Computed values

According to MACE-MPA-0 (machine-learned potential), Nb$_3$WPd$_4$Si$_4$ in No. 6 has a volume of the conventional unit cell (Z = 1) of 176.0 Å³.
According to LDA, Rb$_2$ZrCl$_4$Br$_2$ in No. 87 has a volume of the conventional unit cell (18 atoms) of 498.9 Å³.